Task: estimate the r2SCAN+rVV10 shifted to the HSE06 gap result for GeNb2Te4 (space group No. 14).
Answer: theoretical excess of the optical onset over the energy gap 0.26 eV, direct absorption edge (α = 10 μm⁻¹) 0.73 eV, α at 589 nm (direct transitions only) 28 per μm and theoretical maximum power conversion efficiency of a 0.5 μm thick solar cell from direct absorption 2.5 %

Q: What does r2SCAN give for Ga2Co21B6 (space group No. 225) (temperature: 600 K)?
A: The frequency below which phonons contribute 50% of κL in 100 nm grains is 71 cm-1 and the frequency below which phonons contribute 90% of κL in 100 nm grains is 211 cm-1.